LaNi2Zn10 (space group Fmmm, No. 69) was studied in r²SCAN (remark: metallic, and in good metals electrons carry most of the heat), where its ratio of bulk modulus to shear modulus equals 2.31, its longitudinal speed of sound equals 4.45 km s⁻¹, its transverse sound velocity equals 2.33 km s⁻¹, its average acoustic velocity equals 2.61 km s⁻¹, its θ_Debye equals 315 K and its minimum lattice thermal conductivity κ_min equals 0.83 W/(m K).
AgAu4 (space group Immm) was studied in r²SCAN, where its ΔE_f equals 0.0 eV/atom.
Within r²SCAN, CoIr2La8Ni (space group Cmmm, No. 65) is found to have a color coordinate L* of 77, an a* value of 5, a CIELAB b* of 11 and a C* value in CIELAB color space of 12.
C6H15NO8 (space group P21, No. 4) was studied in r2SCAN+rVV10, where its energy above the ground-state hull equals 132 meV per atom, its energy of cohesion equals 4.35 eV/atom and its crystal density equals 1.60 g/cc.